We ran r²SCAN on Ca3Pd7Ga4 (C2/m) and found that its Bader volume averaged over Ca sites is 13.0 Å3, its Bader volume averaged over Pd sites is 21.2 Å3 and its Bader volume averaged over Ga sites is 15.9 Å3.
We ran r²SCAN+rVV10 on Sr4Na3CsCl12 (Im-3, no. 204) and found that its Bader volume averaged over Cs sites is 38.5 Å3, its Bader volume averaged over Na sites is 10.6 Å3, its Bader volume averaged over Sr sites is 18.4 Å3 and its Bader volume averaged over Cl sites is 37.6 Å3.
When In2Au3Sr2 (Cmcm, no. 63) is calculated with r²SCAN, the Bader volume averaged over Sr sites is 19.9 Å3, the Bader volume averaged over Au sites is 31.4 Å3 and the Bader volume averaged over In sites is 23.5 Å3.
When In2Pd3Ti (Cmmm, no. 65) is calculated with r²SCAN, the Bader volume averaged over Ti sites is 9.9 Å3, the Bader volume averaged over Pd sites is 19.2 Å3 and the Bader volume averaged over In sites is 17.1 Å3.
We ran r²SCAN on Sn3Ta12As (Pmmm, no. 47) and found that its Bader volume averaged over Ta sites is 17.3 Å3, its Bader volume averaged over Sn sites is 20.9 Å3 and its Bader volume averaged over As sites is 19.8 Å3.
When Ru2NiV3 (Cmmm, no. 65) is calculated with r²SCAN, the Bader volume averaged over V sites is 9.7 Å3, the Bader volume averaged over Ni sites is 13.6 Å3 and the Bader volume averaged over Ru sites is 17.7 Å3.
We ran r²SCAN+rVV10 on InTl2KCl6 (R-3, no. 148) and found that its Bader volume averaged over K sites is 20.7 Å3, its Bader volume averaged over Tl sites is 34.5 Å3, its Bader volume averaged over In sites is 13.3 Å3 and its Bader volume averaged over Cl sites is 32.4 Å3.
When Sc2CaS4 (Cmcm, no. 63) is calculated with r²SCAN, the Bader volume averaged over Ca sites is 13.4 Å3, the Bader volume averaged over Sc sites is 10.1 Å3 and the Bader volume averaged over S sites is 28.0 Å3.